DFT results

1. orthorhombic potassium strontium titanium oxide (K2SrTiO4) [No. 31]: r²SCAN theoretical minimum direct band gap 3.90 eV